First-principles data

According to DFT-PBEsol, TlRbLa2O4 [P-6m2] has a unit-cell volume (8 atoms) of 151.7 Å³ and a volume per atom of 18.96 Å³.
According to vdW-DF3-opt2, mixed-valence perovskite CsAuBr3 has a unit-cell volume of 664.4 Å³ and a number of atoms in the cell of 20.
According to PET-OMat-S (machine-learned potential), MoRu [Pm-3m] has a unit-cell volume of 30.10 Å³ and a number of atoms in the cell of 2.
At the PET-OMat-S+D3(BJ) (machine-learned potential) level, BiSbSe2Te [R3m] shows a unit-cell volume (hexagonal axes) of 436.7 Å³ and a number of atoms in the cell of 15.